delta′-strontium metasilicate (temperature: 300 K) was studied in r2SCAN, where its κ<sub>L</sub> along a equals 2.3 W/m-K, its κ<sub>L</sub> along b equals 2.3 W/m-K and its c-axis phonon thermal conductivity k<sub>ph</sub> equals 2.3 W/m-K.

FrHS<sub>2</sub>O<sub>6</sub>F<sub>2</sub> (C2/c, no. 15) was studied in HSE06, where its calculated direct gap E<sub>g</sub>^dir equals 7.57 eV, its calculated band-gap energy (incl. SOC) equals 7.53 eV and its calculated spin-orbit-corrected direct band-gap energy equals 7.53 eV.